First-principles data

Q: What does GGA-PBEsol give for Ge substituting for Ir in NbIr in P4/mmm (1 in 16)?
A: The near-Fermi-level density of states (DOS, window half-width ≈ 0.4 eV) is 0.767 states/eV per atom.

Q: What does MS-PBEl give for Au2SrBaSi2 in P-6m2 (3/3 SL)?
A: The near-Fermi-level density of states (DOS, window half-width ≈ 0.4 eV) is 0.552 states/eV per atom.

Q: What does DFT-LDA give for Ga3Mg6Si2Ge in C2?
A: The near-Fermi-level density of states (DOS, window half-width ≈ 0.4 eV) is 0.221 states/eV per atom.

Q: What does r²SCAN give for neutral Al on the Rh site (AlRh) (site 3 of 5) in AlCuRh14 in P4/mmm (periodic cell with 32 atoms)?
A: The near-Fermi-level density of states (DOS, window half-width ≈ 0.4 eV) is 1.180 states/eV per atom.

Q: What does OFR2 give for Au2YMg in P4/mmm?
A: The near-Fermi-level density of states (DOS, window half-width ≈ 0.4 eV) is 0.484 states/eV per atom.

Q: What does r²SCAN give for ZnRh4La2Ge3 in C222?
A: The near-Fermi-level density of states (DOS, window half-width ≈ 0.4 eV) is 0.579 states/eV per atom.

Q: What does HSE give for Ni7FeB4 in Cmm2 (+3% shear, axes [001] and [010])?
A: The near-Fermi-level density of states (DOS, window half-width ≈ 0.4 eV) is 0.239 states/eV per atom, the spin polarization near E_F is -11.54 % and the largest local spin magnetic moment μ_spin is 3.028 Bohr magnetons.

Q: What does HSE give for neutral Au on the Sn site (AuSn) in SnAu3Ag in C2/c (periodic cell with 30 atoms)?
A: The near-Fermi-level density of states (DOS, window half-width ≈ 0.4 eV) is 0.245 states/eV per atom.